At the phonons alone in r2SCAN, at 300 K level, GaSe3Y4 (space group I4/mmm, #139) (spin-orbit: if heavy) shows a ρph(300 K) from r2SCAN with any SOC correction of 26.86 μΩ·cm and a conduction-electron mean free path at 300 K calculated with r2SCAN plus any correction for spin-orbit interaction of 11.9 nm.

According to phonons alone in r2SCAN, at 300 K, Ca2Cu2SeSi2Y (space group R-3m, #166) (spin-orbit: if heavy) has a ρph(300 K) from r2SCAN with any SOC correction of 21.75 μΩ·cm and a conduction-electron mean free path at 300 K calculated with r2SCAN plus any correction for spin-orbit interaction of 18.1 nm.

According to phonons alone in r2SCAN, at 300 K, L10 NiZn (spin-orbit: if heavy) has a ρph(300 K) from r2SCAN with any SOC correction of 3.73 μΩ·cm and a conduction-electron mean free path at 300 K calculated with r2SCAN plus any correction for spin-orbit interaction of 28.6 nm.